Simulation summary

1. Cu3NiCl8 in C2/m: r²SCAN+U+rVV10 V/N 20.5 Å³ per atom
2. rhombohedral K2AgRuBr6 in R-3m: r²SCAN+rVV10 V/N 29.4 Å³ per atom
3. tetragonal RuPt3 in I4/mmm: optPBE-vdW V/N 15.3 Å³ per atom
4. Heusler TiNi2Al, -1.6% equibiaxial strain in (001): LDA V/N 11.9 Å³ per atom